First-principles data

r2SCAN+U run on chromium niobate (CrNbO4) in I-4m2 finished: density-of-states mass of conduction electrons = 1.0 m0, electron effective density of states (Nc) at room temperature = 2.6e+19 cm^-3, splitting between the lowest CB and the next like-spin CB = 1.35 eV, energy offset to the CBM of the other spin channel = 0.02 eV, hole effective mass mh* = 2.4 m0, density of states effective mass of holes = 2.2 m0
DFT (r2SCAN) run on AuO in P21/c finished: formation energy from the elements = -0.11 eV per atom
DFT (r2SCAN) run on Y2PdPt in Pmn21 finished: DOS at the Fermi level (SOC included) = 0.59 per eV per atom
hybrid DFT (HSE06) run on LaScGa2 in P4/mmm, -0.5% uniaxial strain along [001] finished: lowest optical phonon frequency at Γ (imaginary shown as negative) = 86.16 cm^-1
DFT (r2SCAN) run on MgAl2TiO6 in R3 finished: E_above_hull = 46 meV/atom, E_coh = 6.29 eV per atom, crystallographic density Dx = 3.98 g/cc
PET-OMat-S (machine-learned potential) run on TiHfGe in P4/nmm finished: lowest optical phonon frequency at Γ (imaginary shown as negative) = 92.79 cm^-1
DFT (r2SCAN) run on barium hexafluorohafnate (BaHfF6) in Cmme finished: density-of-states mass of conduction electrons = 11 m0, electron effective density of states (Nc) at room temperature = 9.5e+20 cm^-3, E_CB2 − E_CB1 = 0.00 eV, hole effective mass mh* = 3.2 m0, density of states effective mass of holes = 5.6 m0, hole effective density of states (Nv) at room temperature = 3.3e+20 cm^-3
hybrid DFT (HSE06) run on Ba3SrTaNbO9 in P3m1 finished: calculated smallest valence-to-conduction band gap at the same k-point = 4.808 eV
a dielectric-dependent hybrid + SOC run on β-In0.25Ga1.75O3/β-Al1.5In0.5O3 on β-Ga2O3(010) (remark: this method failed a lab check: barrier for holes) finished: VBO (β-In0.25Ga1.75O3 − β-Al1.5In0.5O3) = 0.160 eV
r2SCAN with HSE06 band edges run on KGeO(PO4) in Pna21, F on O's site, site 4a at 0.23 0.55 0.69 finished: ZPL (h⁺ capture at q = -1) = 3.95 eV, Franck–Condon relaxation energy on hole trapping by the -1 charge state = 1.95 eV, average phonon energy ⟨ħω⟩ for hole trapping at a defect of charge -1 = 59 meV, classical barrier for nonradiative hole capture in charge state -1 = 0.51 eV, emission peak energy for radiative hole capture in charge state -1 = 2.00 eV, emission linewidth at room temperature for hole capture by the -1 charge state = 0.89 eV
r2SCAN + SOC run on C6H8N10S2Zn in P-1 finished: hole-band spin splitting = 0.00 meV, spin-splitting coefficient αVB = 0.00 eV Å, energy separation of the spin-split conduction bands = 0.00 meV, spin-splitting parameter α of the conduction band = 0.00 eV Å
r2SCAN+rVV10 run on BaYbPBr in R3m finished: intensity reflection coefficient at 450 nm = 23 %, intensity reflection coefficient at 550 nm = 22 %, intensity reflection coefficient at 633 nm = 21 %, intensity reflection coefficient at 650 nm = 20 %
DFT (r2SCAN) run on CaAuZnGa2 in Imm2 finished: elastic stiffness C11 = 110 GPa, elastic stiffness C12 = 37.6 GPa, elastic stiffness C13 = 66.9 GPa, elastic stiffness C22 = 114 GPa, elastic stiffness C23 = 67.1 GPa, elastic stiffness C33 = 119 GPa
DFT (r2SCAN) run on CsTc(SO4)2 in P-3 finished: E_above_hull = 21 meV/atom, E_coh = 4.55 eV per atom, crystallographic density Dx = 3.79 g/cc
r2SCAN+rVV10 run on C20H40CuN6O8 in P-1 finished: average Bader volume per N atom = 13.3 Å^3, average Bader volume per H atom = 4.8 Å^3, average Bader volume per Cu atom = 10.1 Å^3, average Bader volume per C atom = 8.8 Å^3, average Bader volume per O atom = 18.0 Å^3
DFT (r2SCAN) run on Mn2FeB2 in Cmmm finished: average Bader charge of Mn = 0.62 e, average Bader charge of Fe = 0.09 e, average Bader charge of B = -0.66 e